{"formula": "LiFeRuO4", "sg": "Imma, No. 74", "case": "double counting: following, kelvin: 600", "xc": "PBEsol+DMFT at 600 K, paramagnetic", "paramagnet's largest lasting local moment along one axis by DMFT [μB]": 4.6, "largest instantaneous local moment along one axis by DMFT [μB]": 4.68}
{"formula": "YNiSi", "sg": "I4_1md, No. 109", "case": "wavelength: 633, thickness: 10", "xc": "PBEsol, from the optical spectrum", "plasma energy of the free electrons [eV]": 4.04}
{"formula": "Au2WS4", "sg": "P-42m, No. 111", "case": "freestanding sheet, 3L", "xc": "MACE-MPA-0+D3(BJ) (machine-learned potential)", "cleavage energy [J/m2]": 0.49}
{"formula": "Zn3S2Se", "sg": "P3m1, No. 156", "case": "ε_biax = +4.5% in the (0001) plane", "xc": "GGA-PBEsol", "volume [Å³/atom]": 21.5}
{"formula": "Li3Mg8Si4", "sg": "Pm-3m, No. 221", "xc": "r²SCAN", "density [g/cm³]": 1.97, "energy above competing phases [meV/atom]": 152, "cohesive energy [eV/atom]": 2.53, "states at Fermi level [per eV per atom]": 0.43}
{"formula": "Mn4Sb3Te", "sg": "P-6m2, No. 187", "xc": "r²SCAN", "energy of formation [eV/atom]": -0.28}
{"formula": "MoO3", "sg": "R-3c, No. 167", "lab value": "MoO3 (rhombic, Pnma): density = 4.7 g/cm³", "xc": "r²SCAN", "density [g/cm³]": 4.69, "energy above competing phases [meV/atom]": 108}
{"formula": "Hf3TiO4", "sg": "P-6m2, No. 187", "xc": "r²SCAN", "density [g/cm³]": 11.74, "energy above competing phases [meV/atom]": 423, "cohesive energy [eV/atom]": 6.86}
{"formula": "rock-salt YS", "sg": "Fm-3m", "lab value": "density = 4.83 g/cm³", "xc": "r²SCAN+D4", "density [g/cm³]": 4.80, "states at Fermi level [per eV per atom]": 0.443}
{"formula": "Ca2NiPd (110)", "sg": "Fm-3m, No. 225", "xc": "r²SCAN+rVV10", "work function [eV]": 2.98}
{"formula": "LuTaO4", "sg": "P21/c", "case": "no spin", "lab value": "LuTaO4 (phase not stated): density = 9.75 g/cm³", "xc": "r²SCAN", "density [g/cm³]": 10.46, "cohesive energy [eV/atom]": 7.41}
{"formula": "alpha-LiFe5O8", "xc": "r²SCAN+U", "shear modulus [GPa]": 75, "Young's modulus [GPa]": 196}
{"formula": "NaInClI", "sg": "P4/mmm, No. 123", "xc": "HSE06@PBE", "theoretical smallest direct gap [eV]": 1.247}
{"formula": "LiNi2As2", "sg": "I4/mmm", "xc": "r²SCAN", "theoretical band gap [eV]": 0.00}
{"formula": "Tl2Sn2S3", "sg": "C2/c, No. 15", "xc": "r²SCAN", "hole mass in the heaviest direction [mₑ]": 6.12, "density-of-states mass of the holes [mₑ]": 1.77, "holes' distance to the next band at their edge [eV]": 0.57, "holes' least distance to the next band, among the states near their edge [eV]": 0.00, "greatest mass of either carrier in any direction [mₑ]": 6.12}
{"formula": "Li6Nd(BO3)3", "sg": "P2_1/c, No. 14", "xc": "r²SCAN", "density [g/cm³]": 3.08, "energy above competing phases [meV/atom]": 6}